| compound | space group | case | theory | result |
|---|---|---|---|---|
| BaSb2Zn2 | Pnma, orthorhombic | - | r2SCAN+rVV10 | mean atomic volume 27.4 Å3/atom |
| Ca2O5Se2Ti2 | C2/m, monoclinic | - | r²SCAN | elastic stiffness C11 223 GPa; elastic stiffness C12 44.7 GPa; elastic stiffness C13 59.5 GPa; elastic stiffness C22 225 GPa; elastic stiffness C23 53.1 GPa; elastic stiffness C33 122 GPa |
| GePt5Sc6 | P2/m, monoclinic | - | r²SCAN | distance between the nearest scandium and platinum atoms 2.76 Å; distance between the nearest scandium and germanium atoms 2.88 Å |
| ordered Mg0.2Cd0.8Se | R3m, rhombohedral | positive charge carriers (holes) | r2SCAN + SOC | peak τ-scaled power factor σS²/τ at 300 K under the constraint abs(S) ≥ 100 μV K⁻¹ 3.2 ×10¹⁰ W/(m K² s); peak τ-scaled power factor σS²/τ at 600 K under the constraint abs(S) ≥ 100 μV K⁻¹ 14 ×10¹⁰ W/(m K² s) |
| CsN2Sb | Fd-3m, cubic | - | HSE | strong-absorption edge at α = 10 × 10⁴ cm⁻¹ 3.211 eV; reflectance (589 nm) 15.38 %; n(193 nm) 1.985; k at 193 nm 0.627 |
| M'-type O4TaY | - | - | r²SCAN | O rms displacement from equilibrium along a, ⟨u_a²⟩^(1/2), at 298 K 0.075 Å; u_rms(O) along b at 298 K 0.077 Å; O c-axis RMS displacement at 298 K 0.078 Å |
| MgPt4 | I4/m, tetragonal | - | r²SCAN | bare Drude plasma energy 3.36 eV; lowest bare plasma energy over all polarisations 3.28 eV; plasmonic quality factor −ε1/ε2 at 633 nm 0.16; opaque-surface solar absorptance α_sol 35 %; visible transmittance T_vis at a film thickness of 10 nm 13 %; width of the hyperbolic region 0.00 eV |
| F4MnSr | I41/a, tetragonal | - | r2SCAN+U | E_above_hull 30 meV/atom; density 4.12 g/cm3 |
| BaSnO2 | P21/c | (100) surface, ending in Sn over O | r²SCAN | Sn surface-atom displacement along the outward normal, referenced to the slab center -0.74 Å |
| BaAuI6 | P-1 | - | r2SCAN+rVV10 | mean atomic volume 40.4 Å3/atom |
| Al2BaH8 | R-3m, rhombohedral | - | r2SCAN shifted to the HSE06 gap | long-wavelength refractive index 1.80; high-frequency dielectric constant ε∞ 3.23; n(589 nm) 1.84; long-wavelength refractive-index anisotropy 0.010; birefringence value (Δn) at λ = 589 nm 0.010; V-number 25 |
| FeZr4S8 | C2/m | - | r²SCAN | ⟨V_Bader⟩(Fe) 11.3 Å3; ⟨V_Bader⟩(Zr) 12.6 Å3; ⟨V_Bader⟩(S) 26.0 Å3 |
| Ti3VO8 | C222 | - | r2SCAN+U | modulus of elasticity in shear 52 GPa |
| CrHfV | Imma, orthorhombic | - | r²SCAN | ħω_p 3.02 eV; rms Fermi velocity ⟨v_F²⟩^(1/2) 1.94 ×10⁵ m/s; ρ·λ 11.5 ×10⁻¹⁶ Ω m²; minimum plasma energy ħω_p 2.96 eV; maximum Drude plasma frequency 3.07 eV; resistivity × MFP along the best axis 11.4 ×10⁻¹⁶ Ω m² |
| CaMnIrO6 | P-31c | - | r²SCAN | B0 116 GPa |
| Mn3NaSe6 | P-3m1, trigonal | - | r2SCAN+rVV10 | density 5.31 g/cm3; signed distance to the hull of all other phases (positive above) 17 meV/atom; cohesive energy per atom 3.57 eV atom⁻¹; Fermi-level density of states 0.34 per eV per atom |